Compound; Symmetry; Theory; Result
Ta2WCu; Fm-3m; PET-OMat-S (machine-learned potential); "unit cell volume 261.7 Å³; number of formula units Z 4"
LiCuThI6; P3; vdW-DF-cx; "unit-cell volume 326.2 Å³; number of atoms in the cell 9"
BaSn; Cmcm; DFT (PBEsol); "unit-cell volume 307.1 Å³; number of atoms in the cell 8"
RhRu₃Ta₂B₄; P1, #1; DFT (PBE); "unit cell volume (Z = 1) 114.2 Å³; volume per atom 11.42 Å³"
Mg5In; P-62m; PET-OMAD-S (machine-learned potential); "volume of the unit cell 133.4 Å³; number of formula units Z 1"
TaGeSi; P4/mmm, #123; DFT (PBEsol); volume of the conventional unit cell (Z = 2) 90.75 Å³
MoTi₃Si₂; Fmm2, #42; vdW-DF3-opt2; "cell volume V 359.5 Å³; number of atoms in the cell 24"
MgNiIn; Fddd; r2SCAN meta-GGA; "unit cell volume 823.2 Å³; number of atoms in the cell 48"
Al₂SSe₂; Immm, #71; WC; "cell volume 198.1 Å³; number of atoms in the cell 10; volume per atom 19.81 Å³"
PtNiHf₆; Pm3̄, #200; r2SCAN meta-GGA; "cell volume V (Z = 1) 153.2 Å³; volume per atom 19.14 Å³"
triclinic MoZnO₄; -; r2SCAN meta-GGA; volume of the conventional unit cell (Z = 6) 517.3 Å³
Co₃IrNb₂; P6₃/mmc, #194; MACE-MPA-0 (machine-learned potential); "unit cell volume 163.1 Å³; number of formula units Z 2"
Fe₂K₄O₅; P2₁/c, #14; r2SCAN meta-GGA; "unit cell volume 364.8 Å³; number of formula units Z 2"
Hg₂Mg₂S₃Te; Cmmm, #65; AM05; volume of the conventional unit cell (16 atoms) 346.1 Å³
Zn3InAlTe6; R3; DFT (PBEsol); "cell volume V (hexagonal axes) 997.2 Å³; number of atoms in the cell 33"
Ca3Pd2Au7; C2/m; PET-MAD-S 1.6 (machine-learned potential); "unit cell volume 488.0 Å³; number of atoms in the cell 24; volume per atom 20.33 Å³"
YbI2; Pnnm; DFT (PBEsol); cell volume (6 atoms) 231.9 Å³
WMoPb₂O₈; I4̄, #82; PET-OMAD-S (machine-learned potential); unit-cell volume (24 atoms) 354.9 Å³
MnCoY₂O₆; P2₁/c, #14; r²SCAN+U; unit cell volume (Z = 2) 219.6 Å³
GaF3; R-3c; SevenNet-0 (machine-learned potential); cell volume (hexagonal axes, 24 atoms) 301.1 Å³
Sc₄GeSe₃; Fmmm, #69; PET-OMAD-S (machine-learned potential); "cell volume V 634.3 Å³; number of formula units Z 4; volume per atom 19.82 Å³"
PtTaTe₅; Cmcm, #63; rev-vdW-DF2; "volume of the unit cell 785.1 Å³; number of atoms in the cell 28"
Co₃CrSc₂; R3̄m, #166; AM05; "volume of the unit cell (hexagonal axes) 235.5 Å³; number of atoms in the cell 18"
GaScP₂O₈; P4̄, #81; SevenNet-l3i5 (machine-learned potential); "unit-cell volume 216.2 Å³; number of formula units Z 1; volume per atom 18.02 Å³"